formula; space group; method; result
ScZnCu₃Te₄; P4̄3m; r2SCAN+rVV10; volume of the conventional unit cell (Z = 1) 226.1 Å³
SnPb₄STe₄; I4mm; r2SCAN+rVV10; "unit cell volume 647.7 Å³; number of formula units Z 2"
FePdNi; I4mm; PBEsol; "cell volume V 73.35 Å³; number of formula units Z 2"
β1-Ni₃Si; -; HSEsol; "volume of the unit cell 40.40 Å³; number of formula units Z 1"